Simulation summary

orthorhombic TaNb12Au3 in Pmmm, no. 47 | r2SCAN | ωp: 2.35 eV | square root of the mean-square Fermi velocity: 1.94 ×10⁵ m/s | ρ·λ: 19.5 ×10⁻¹⁶ Ω m² | ωp,min: 2.16 eV | highest plasma frequency ωp in any direction: 2.63 eV | resistivity scaling figure of merit ρλ for the best axis: 16.8 ×10⁻¹⁶ Ω m²
triclinic CoBO3 in P-1, no. 2 | r2SCAN+U | formation energy from the elements: -1.8 eV/atom
orthorhombic K3(CO3)2 in Pnnm, no. 58 | r2SCAN | elastic tensor component C11: 45.0 GPa | elastic tensor component C12: 22.5 GPa | elastic tensor component C13: 23.3 GPa | elastic tensor component C22: 41.7 GPa | elastic tensor component C23: 14.9 GPa | elastic tensor component C33: 36.7 GPa
tetragonal Ba4ZnBi4 in P42/nmc, no. 137 | r2SCAN+rVV10 | Ba 5p PDOS per atom integrated over occupied states: 6.0 | barycentre of the filled part of the Ba 5p band referenced to the Fermi energy: -13.24 eV | Zn 3d PDOS per atom integrated over occupied states: 10 | barycentre of the filled part of the Zn 3d band referenced to the Fermi energy: -6.92 eV | Bi 6s PDOS per atom integrated over occupied states: 1.9 | barycentre of the filled part of the Bi 6s band referenced to the Fermi energy: -9.76 eV
hexagonal Ba3Sr2As3 in P63/mcm, no. 193 | r2SCAN+rVV10 shifted to the HSE06 gap | ordinary refractive index at 589 nm: 3.74 | refractive index n in the crystallographic c direction at λ = 589 nm: 3.88
tetragonal ScPt9Sn2 in P4/mmm, no. 123 | r2SCAN | ωp: 2.66 eV | square root of the mean-square Fermi velocity: 3.07 ×10⁵ m/s | ρ·λ: 22.8 ×10⁻¹⁶ Ω m² | ωp,min: 2.57 eV | highest plasma frequency ωp in any direction: 2.70 eV | resistivity scaling figure of merit ρλ for the best axis: 22.3 ×10⁻¹⁶ Ω m²
Cu2CdSnSe2S2 in Fmm2, In on Cd's site, in the growth that favours it most | r2SCAN with HSE06 band edges | formation energy at the VBM for charge state +1: -0.33 eV | formation energy at the VBM for charge state 0: 0.51 eV
cubic Sc3GaO in Pm-3m, no. 221 | r2SCAN | first moment of the normalized scandium partial phonon density of states: 211 cm^-1 | first moment of the normalized gallium partial phonon density of states: 138 cm^-1 | first moment of the normalized oxygen partial phonon density of states: 432 cm^-1
monoclinic ordered NiGe0.75Si0.25(10-1) in Pm, no. 6, top layer Ge, then Ge and Ni and, on the other side, top layer Ge, then Si | r2SCAN | mean specific surface energy: 1.56 J/m² | average isotropic surface stress (positive = tensile): 2.9 N/m
orthorhombic Nb5B6 in Cmmm, no. 65, (001) plane strained biaxially by +0.5% | MACE-MPA-0 (machine-learned potential) | V/N: 11 Å^3/atom
monoclinic Sb3PS2Se4 in Cm, no. 8 | rVV10 | maximum phonon frequency at Γ (simulation cell): 385.2 cm^-1
orthorhombic HfSnSe3 in Pnma, no. 62 | r2SCAN+rVV10 (remark: without LO-TO splitting) | highest-frequency Γ mode without LO–TO splitting: 222 cm^-1